Computed values

compound; symmetry; system; functional; formation energy of the most stable exchange antisite pair [eV]
SrCd2As2; P63/mmc; -; r²SCAN+rVV10; 2.62
hexagonal magnesium zirconium nitride (MgZrN2); P63/mmc; elements: metals; DFT-r2SCAN; -0.67